{"formula": "gallium aluminum vanadium oxide (GaAlV2O8)", "sg": "P2, no. 3", "xc": "r2SCAN meta-GGA", "cell volume V (12 atoms) [Å³]": 112.3}